Calculated properties

TlLiTe (Pnma) by r2SCAN, of the electrons alone, at long wavelengths => optical birefringence 0.264, real part of the refractive index 3.257